Crystal & Space group & Method & Entropy of lattice vibrations at 50 K [J/(mol K)] & Entropy of lattice vibrations at 100 K [J/(mol K)] & Entropy of lattice vibrations at 200 K [J/(mol K)] & Entropy of lattice vibrations at 298 K [J/(mol K)] & Entropy of lattice vibrations at 600 K [J/(mol K)] & Entropy of lattice vibrations at 1000 K [J/(mol K)] \\
\hline
ZrOTe & P4/nmm & r2SCAN+rVV10 & 8.7 & 28.2 & 60.9 & 85.2 & 133.5 & 170.7 \\